Calculated properties

r²SCAN+rVV10 gives the 121Sb nuclear gamma resonance (NGR) spectrum of NaSbSe₂ in C2/c, no. 15 a Sb Mössbauer isomer shift with respect to InSb of -5.29 mm/s, a Sb quadrupole coupling constant of 7.64 mm/s, a principal EFG component Vzz at the Sb site of -17.4 ×10²¹ V/m² and an antimony electric field gradient (EFG) asymmetry parameter of 0.85.